Calculated properties

ordered BeTe<sub>0.5</sub>Se<sub>0.5</sub> [No. 65] by PBE0 (remark: doubtful: it includes the strain energy of another functional's geometry) → mixing energy relative to BeSe and BeTe in the P42/mnm structure 22.51 meV/atom